Computed values

Calculations on TlF (Pbcm) with vdW-DF-cx yield a net spin moment of 0.0 Bohr magnetons per atom.

With r2SCAN+rVV10, we obtain for TlNaCl₂ (R3̄m) a net spin moment of 0.0 Bohr magnetons per atom.

With PBE, we obtain for MgZn2-type Ru₂Y a net spin moment of 0.0 Bohr magnetons per atom.

Calculations on ScLaAs₂ (R3̄m) with PBE yield a net spin moment of 0.0 Bohr magnetons per atom.

Calculations on OsTaP (Pnma) with PBE yield a net spin moment of 0.0 Bohr magnetons per atom.

Calculations on MoCuRb₂Cl₆ (P3̄m1) with r2SCAN+U yield a net spin moment of 0.0 Bohr magnetons per atom.

Calculations on AlBaSi (P6̄m2) with PBE yield a net spin moment of 0.0 Bohr magnetons per atom.

Calculations on NiBrCl₂ (P1̄) with r2SCAN+rVV10 (remark: the magnetic order is undecided) yield a net spin moment of 0.5 Bohr magnetons per atom.

Calculations on BaN (C2/m) with r²SCAN (remark: the magnetic order is undecided) yield a net spin moment of 0.1 Bohr magnetons per atom.

With vdW-DF-cx, we obtain for AgAu2Br3 (Cmme) a net spin moment of 0.0 Bohr magnetons per atom.

Calculations on NaKS (P4̄3m) with r2SCAN+rVV10 yield a net spin moment of 0.0 Bohr magnetons per atom.

With r2SCAN+U, we obtain for Mn₃Ni₂F₁₀ (C2/m) (remark: the magnetic order is undecided) a net spin moment of 0.0 Bohr magnetons per atom.

Calculations on AsPO₄ (Pnma) with r2SCAN+rVV10 yield a net spin moment of 0.0 Bohr magnetons per atom.

Calculations on Sn₂TlBr₅ (I4/mcm) with HSE06+D3 yield a net spin moment of 0.0 Bohr magnetons per atom.

Calculations on FeAgOF₂ (F222) with r2SCAN+U yield a net spin moment of 0.0 Bohr magnetons per atom.

Calculations on BiNaS₂ (R3̄m) with HSE06+D3 yield a net spin moment of 0.0 Bohr magnetons per atom.

Calculations on Ti₄Cd₂N₃ (R3̄m) with r²SCAN yield a net spin moment of 0.0 Bohr magnetons per atom.

With r2SCAN+rVV10, we obtain for CrAuSe₂ (R3̄m) a net spin moment of 0.0 Bohr magnetons per atom.

With r²SCAN, we obtain for ZnCs₂SiO₄ (Cmc2₁) a net spin moment of 0.0 Bohr magnetons per atom.

With r²SCAN, we obtain for CaB₆O₁₀ (P1) a net spin moment of 0.0 Bohr magnetons per atom.

Calculations on Ta₂Zr₂B₁₅ (P6̄m2) with r²SCAN yield a net spin moment of 0.0 Bohr magnetons per atom.

Calculations on Sr₂Na₂N (P3̄m1) with r2SCAN+rVV10 yield a net spin moment of 0.0 Bohr magnetons per atom.

With r²SCAN, we obtain for SrNi3O6 (P2/m) a net spin moment of 0.0 Bohr magnetons per atom.

With HSE06, we obtain for α-AlBaF₅ a net spin moment of 0.0 Bohr magnetons per atom.

Calculations on CuLaSb₂ (Cmcm) with r2SCAN+rVV10 yield a net spin moment of 0.0 Bohr magnetons per atom.

With r²SCAN, we obtain for GaLi₃Rb₂O₄ (Ibam) a net spin moment of 0.0 Bohr magnetons per atom.

Calculations on SrK₄Si₃O₉ (Ama2) with r²SCAN yield a net spin moment of 0.0 Bohr magnetons per atom.

With r²SCAN, we obtain for Ga₃Pt₁₂Ba₂Na₂ (C2/m) a net spin moment of 0.0 Bohr magnetons per atom.

Calculations on MS2-LiB with PBE yield a net spin moment of 0.0 Bohr magnetons per atom.

Calculations on Yb2AlTaO6 (Fm-3m) with r²SCAN yield a net spin moment of 0.0 Bohr magnetons per atom.

With HSE06, we obtain for Al₂SrSe₂S₂ (C2) a net spin moment of 0.0 Bohr magnetons per atom.

With r²SCAN, we obtain for BeIr₂B₂ (I4/mmm) a net spin moment of 0.0 Bohr magnetons per atom.